{"compound": "V2O5(001) (P21/m) on top of SnS2(0001) (P-3m1)", "method": "r²SCAN+rVV10 with HSE06 band edges", "barrier height for holes going from the film to the substrate [eV]": -1.94, "barrier height for electrons going from the substrate to the film [eV]": -1.39}
{"compound": "wurtzite aluminum nitride", "space_group": "No. 186", "system": "nearest-neighbor Be_Al–Be_Al pair", "method": "HSE06", "remark": "the host may rearrange around Be_Al–Be_Al(+1)", "E_b (> 0 is attractive) for p-type limit, E_F = E_v [eV]": 1.04}
{"compound": "FeVSbO6", "space_group": "P42nm", "system": "at 300 K", "method": "r²SCAN+U", "κ_lat (a axis) [W/(m·K)]": 13, "κ_lat (b axis) [W/(m·K)]": 13, "κ_L along c [W/(m·K)]": 15}
{"compound": "Bi2LuO4Cl", "space_group": "No. 123", "method": "r2SCAN", "bandgap pressure coefficient α_P [meV/GPa]": -31.2, "calculated bandgap volume deformation potential α_V [eV]": 2.23, "calculated volume deformation potential of the minimum direct band gap [eV]": 2.36, "bulk modulus (K) [GPa]": 71.6}